Ca5Ag2Cd (space group Fmmm), Hg dopant on an Ag site (HgAg), 1 in 8
functional: r²SCAN+SOC
remark: doubtful: it includes the strain energy of another functional's geometry
substitution energy: -0.76 eV

Pt5Zn3 (space group Cmmm)
functional: r²SCAN
formation energy: -0.50 eV/atom

Ba4RhSb (space group C2/c)
functional: r²SCAN
total spin moment M_spin with spin–orbit coupling (SOC): 0.31 μB per formula unit

ScGa4AlN6 (space group P3m1)
functional: PET-OMAD-S (machine-learned potential)
wavenumber of the lowest-lying optical phonon at the Brillouin zone centre (negative if imaginary): 62.12 1/cm

Sr5Pt2Zn5 (space group C2/m)
functional: r²SCAN
theoretical band gap: 0.00 eV

Ba2Au15In2 (space group R-3m)
functional: r²SCAN
ε′(633 nm): -9.9
dielectric loss factor ε″ at 633 nm wavelength: 12

SrIrTeO6 (10-10) (space group P312), SrO2-terminated, with Ir beneath, from the bulk band edges
functional: HSE
surface ionization energy: 4.61 eV

Au7Cu2 (space group P-62m), (10-10) surface, 13.3 Å film
functional: HSE
remark: doubtful
workfunction: 5.00 eV

I4/mmm TiH2(101) on P-4m2 AlGaAs2(112) [zincblende (110)]
functional: r²SCAN+rVV10
smallest cross-interface atomic separation: 1.84 Å
interfacial dipole: -0.15 eV

TlYGeS4 (space group P21/m)
functional: r²SCAN+rVV10
theoretical minimum direct band gap with spin-orbit coupling: 2.24 eV

hexagonal BN
functional: r²SCAN+rVV10
size of the N NMR quadrupolar coupling C_Q: 0.146 MHz
highest-frequency N NQR line: 0.110 MHz

Cs(110) deposited on As2Se3(010)
functional: r²SCAN+rVV10
smallest cross-interface atomic separation: 3.25 Å
interfacial dipole: -2.44 eV

MgInGa2 (space group Pmmn)
functional: r²SCAN
spectral width of the indefinite-permittivity range: 0.00 eV
interband ε_2 averaged over 800–2500 nm: 78

Al0.8125Ga0.1875N/AlN on Al0.8125Ga0.1875N(0001)
functional: HSE06 + SOC
remark: this method failed a lab check: barrier for holes
valence band offset (Al0.8125Ga0.1875N relative to AlN): 0.074 eV

Cu2CdGeSe3S (010) (space group Cm), terminated by a half-occupied layer of CuSe, with CuSe beneath, from the bulk band edges
functional: HSE
surface EA: 4.95 eV

Lu3TaO7 (space group C222_1)
functional: r²SCAN
bulk modulus: 160 GPa